{"formula": "SnMn3C", "sg": "Pm-3m", "xc": "DFT (LDA)", "remark": "other calculations of this phase find no net moment", "total spin moment [μB/formula unit]": 3.16}
{"formula": "Cu7In8SnS16", "sg": "I-4", "xc": "r2SCANh", "total spin moment [μB/formula unit]": 0.00}
{"formula": "TiHg2NaF6", "sg": "P-1", "xc": "r2SCAN+U", "total spin moment [μB/formula unit]": 0.00}
{"formula": "Ti3VIn2C2", "sg": "P3m1", "xc": "DFT-r2SCAN", "total spin moment [μB/formula unit]": 0.00}
{"formula": "MgCuO2", "sg": "Cmme", "xc": "r2SCAN+U", "total spin moment [μB/formula unit]": 0.00}
{"formula": "Ni7Mn", "sg": "Fm-3m", "xc": "r2SCAN+rVV10", "total spin moment [μB/formula unit]": 8.53}
{"formula": "Sn2Cr2S5", "sg": "Pc", "xc": "r2SCAN+rVV10", "total spin moment [μB/formula unit]": 0.00}
{"formula": "Rh2Cu", "sg": "I4/mcm", "xc": "DFT-r2SCAN", "remark": "another spin order may be lower", "total spin moment [μB/formula unit]": 2.33}
{"formula": "VFe3", "sg": "I4/mmm", "xc": "DFT-PBEsol", "remark": "doubtful; another spin order may be lower", "total spin moment [μB/formula unit]": 5.22}
{"formula": "Mn3Co4Ge6", "sg": "Cmm2", "xc": "DFT-PBE", "total spin moment [μB/formula unit]": 0.00}
{"formula": "melilite-type Al2Sr2SiO7", "xc": "DFT-r2SCAN", "total spin moment [μB/formula unit]": 0.00}
{"formula": "Rh9TaNp2", "sg": "P-3m1", "xc": "HISS", "remark": "doubtful: the cell isn't fully relaxed; another spin order may be lower", "total spin moment [μB/formula unit]": 6.44}
{"formula": "RuMn8", "sg": "I4/mmm", "xc": "DFT-r2SCAN", "total spin moment [μB/formula unit]": 0.10}
{"formula": "Ti4AlSi2N8", "sg": "R-3m", "xc": "DFT-r2SCAN", "total spin moment [μB/formula unit]": 0.00}
{"formula": "MoTlOCl4", "sg": "C2", "xc": "HSE12s", "remark": "another spin order may be lower", "total spin moment [μB/formula unit]": 1.00}
{"formula": "MoMnNi2", "sg": "I4/mmm", "xc": "DFT-r2SCAN", "remark": "doubtful; other calculations of this phase find no net moment", "total spin moment [μB/formula unit]": 2.15}
{"formula": "Hf12Os9Au5", "sg": "Cmmm", "xc": "DFT-r2SCAN", "total spin moment [μB/formula unit]": 0.00}
{"formula": "scheelite-type scandium vanadate", "sg": "I41/a", "xc": "DFT-r2SCAN", "total spin moment [μB/formula unit]": 0.00}
{"formula": "Pd20Pm3P7", "sg": "Fm-3m", "xc": "DFT-r2SCAN", "remark": "4f moments left out", "total spin moment [μB/formula unit]": 0.00}
{"formula": "TmFeO3 (thulium orthoferrite)", "sg": "Pnma", "xc": "HSEsol", "remark": "in its own antiferromagnetic order; 4f moments left out", "total spin moment [μB/formula unit]": 0.00}
{"formula": "Co3MgB2", "sg": "P6/mmm", "xc": "DFT-r2SCAN", "total spin moment [μB/formula unit]": 0.00}
{"formula": "AlAgLu", "sg": "P-62m", "xc": "DFT-r2SCAN", "total spin moment [μB/formula unit]": 0.00}
{"formula": "L21 AlTiCo2", "xc": "DFT (LDA)", "total spin moment [μB/formula unit]": 0.59}
{"formula": "AlAuTeS", "sg": "Cc", "xc": "r2SCAN+rVV10", "total spin moment [μB/formula unit]": 0.00}
{"formula": "SrBaSbO3N", "sg": "Imm2", "xc": "DFT-r2SCAN", "total spin moment [μB/formula unit]": 0.00}
{"formula": "PtNiFe2B4", "sg": "Pm", "xc": "DFT-PBEsol", "total spin moment [μB/formula unit]": 0.30}
{"formula": "TlGaFe6", "sg": "P4/mmm", "xc": "optB86b-vdW", "remark": "another spin order may be lower", "total spin moment [μB/formula unit]": 14.04}
{"formula": "MnFrBr2Cl", "sg": "Cmcm", "xc": "vdW-DF-cx+U+SOC", "remark": "not the ground state", "total spin moment [μB/formula unit]": 5.00}
{"formula": "Ce2Ni2Sn", "sg": "Immm", "xc": "DFT-r2SCAN", "total spin moment [μB/formula unit]": 2.01}
{"formula": "Ge3Te2Se", "sg": "Cmc21", "xc": "r2SCAN+rVV10", "total spin moment [μB/formula unit]": 0.00}
{"formula": "SbBr2", "sg": "I4/mcm", "xc": "r2SCAN+rVV10", "total spin moment [μB/formula unit]": 0.00}
{"formula": "MnLa2CaO", "sg": "P4/mmm", "xc": "DFT-r2SCAN", "total spin moment [μB/formula unit]": 0.00}